Computed values

When V2Se3 (space group P-1) is calculated with r²SCAN, the volume of the conventional unit cell is 203.9 Å³, the number of formula units Z is 2 and the volume per atom is 20.39 Å³. When SrPdAl (space group P-62m) is calculated with r²SCAN, the volume of the conventional unit cell (Z = 3) is 201.8 Å³. When InGa2N2Bi (space group P3m1) is calculated with PET-OMAD-S (machine-learned potential), the volume of the unit cell (Z = 1) is 108.0 Å³. When BaPd2Sb2 (space group I4/mmm) is calculated with LDA, the cell volume is 237.7 Å³ and the number of atoms in the cell is 10. When In2O3 (space group P63/mmc) is calculated with LDA, the cell volume is 130.2 Å³ and the number of formula units Z is 2. When Pd3Cd3As2 (space group Pm) is calculated with PET-OMAD-S (machine-learned potential) (remark: doubtful: it relaxed to a cell whose proportions differ from the given one's by over 8%), the unit-cell volume is 146.7 Å³ and the number of formula units Z is 1. We ran r²SCAN+rVV10 on PbSnS2 (space group P21) and found that its unit-cell volume (8 atoms) is 205.8 Å³. We ran HSE06 on BaMgO2 (space group P3_121) and found that its unit-cell volume is 202.8 Å³ and its number of atoms in the cell is 12. When Ag2CdP2S6 (space group C2/c) is calculated with MACE-MPA-0+D3(BJ) (machine-learned potential), the unit cell volume is 937.3 Å³, the number of atoms in the cell is 44 and the volume per atom is 21.30 Å³. We ran PET-OMat-S (machine-learned potential) on LuCuNBr (space group P3m1) and found that its volume of the unit cell is 74.46 Å³, its number of formula units Z is 1 and its volume per atom is 18.62 Å³. We ran r²SCAN on RbBr3 (space group C2/m) and found that its volume of the conventional unit cell (Z = 2) is 306.6 Å³. When Y11In9Ga4 (space group Cmmm) is calculated with r²SCAN, the cell volume V (48 atoms) is 1205 Å³. We ran r²SCAN on ZnCl2 (space group I41/amd) and found that its conventional cell volume is 265.1 Å³ and its number of formula units Z is 4. When Fe4PdPtB4 (space group P4/m) is calculated with SevenNet-l3i5 (machine-learned potential), the unit cell volume is 99.00 Å³ and the number of formula units Z is 1. We ran PBEsol on ordered Sn0.1Si0.9 (space group Imm2) and found that its conventional cell volume is 424.8 Å³ and its number of atoms in the cell is 20. When Cs3SO4F (space group I4/mcm) is calculated with vdW-DF-cx, the conventional cell volume is 721.3 Å³, the number of formula units Z is 4 and the volume per atom is 20.04 Å³. We ran vdW-DF3-opt2 on AlN (space group P42/mnm) and found that its cell volume V is 88.11 Å³, its number of formula units Z is 4 and its volume per atom is 11.01 Å³. When HfZr2GeO8 (space group Amm2) is calculated with r²SCAN, the unit cell volume (24 atoms) is 263.3 Å³. We ran PET-OMat-S (machine-learned potential) on alpha-Sn and found that its unit cell volume is 294.6 Å³ and its number of atoms in the cell is 8. When ReAlSi (space group Fdd2) is calculated with r²SCAN, the conventional cell volume (24 atoms) is 322.1 Å³. We ran rev-vdW-DF2 on SbPSe4 (space group P-1) and found that its volume of the conventional unit cell is 323.4 Å³ and its number of atoms in the cell is 12. We ran rVV10 on ordered TiAuCuIn0.5Al0.5 (space group P-4m2) and found that its volume of the unit cell (8 atoms) is 132.2 Å³. We ran r²SCAN+rVV10 on Li8ThTe6 (space group R-3) and found that its conventional cell volume (hexagonal axes, Z = 3) is 1145 Å³ and its volume per atom is 25.44 Å³. We ran HISS on GdCoGe3 (space group Fmm2) and found that its cell volume V (Z = 4) is 343.6 Å³. We ran MACE-MPA-0 (machine-learned potential) on Zr2Nb2Cr6CoNi (space group P2/m) and found that its unit cell volume (Z = 1) is 172.0 Å³. When AgAu3In4O8 (space group R-3m) is calculated with SevenNet-l3i5+D3(BJ) (machine-learned potential), the conventional cell volume (hexagonal axes, 48 atoms) is 724.5 Å³. We ran LDA on CrSBr (space group Pmmn) and found that its volume of the conventional unit cell (6 atoms) is 125.4 Å³. When chalcopyrite CuGaS2 is calculated with PBE, the unit cell volume (16 atoms) is 307.0 Å³ and the volume per atom is 19.19 Å³. When SnSi2Ge3 (space group P1) is calculated with GFN1-xTB (tight binding), the unit cell volume (6 atoms) is 147.0 Å³. We ran r²SCAN+rVV10 on Rb4O(CN2) (space group C2/m) and found that its conventional cell volume (16 atoms) is 398.9 Å³. We ran r²SCAN on Zn4Se3Te (space group P3m1) and found that its volume of the unit cell is 193.4 Å³ and its number of atoms in the cell is 8. When VCr2N3 (space group P-6m2) is calculated with SevenNet-0 (machine-learned potential), the unit cell volume is 50.82 Å³ and the number of formula units Z is 1.